Q: What does HSE (25% exact exchange in Si, 33% in Ge) defect energies in mass action give for Ge, doped with 10^20.41 cm⁻³ Ga, grown at 700 °C (remark: an upper limit)?
A: The decimal logarithm of the compensation charge density in cm⁻³ is 12.

Task: estimate the VASP (PBEsol with hybrid band edges) result for SnO containing 10^17.5 Na atoms/cm³, grown at 400 °C and anion richness 1 (0 = anion-poor, 1 = anion-rich) (remark: an upper limit).
Answer: decimal logarithm of the compensation charge density in cm⁻³ 12

Task: estimate the VASP (PBEsol with hybrid band edges) result for WS2 grown in a hydrogen ambient (10^−3.5 bar, 600 °C, anion share 0.3) with Ta at a doping level of 10^19.3 cm⁻³ and given a post-growth anneal at 425 °C (remark: hydrogen from H2 or its compound with the anion, whichever gives it the lower chemical potential; an upper limit).
Answer: decimal logarithm of the compensation charge density in cm⁻³ 12